DFT results

| crystal | functional | remark | glass-limit thermal conductivity at 300 K from Cahill's formula [W/(m·K)] | high-temperature k_min from the Cahill model [W/(m·K)] | longitudinal elastic wave speed [km/s] | transverse speed of sound [km/s] |
|---|---|---|---|---|---|---|
| amorphous antimony-selenium (46 at.% Sb and 54 at.% Se) | r²SCAN+rVV10 | a learned potential made the glass; its conductivities tend to be high | 0.26 | 0.26 | 2.23 | 1.17 |
| amorphous As5Se63Te32 | r²SCAN+rVV10 | a learned potential made the glass; its conductivities tend to be high | 0.23 | 0.23 | 2.08 | 1.07 |